{"compound": "CaNiSi2O6 clinopyroxene(110) surface", "system": "on: cation", "method": "r2SCAN", "remark": "with the NH3 split", "E_ad of NH3 on a metal(loid) cation [eV]": -1.30}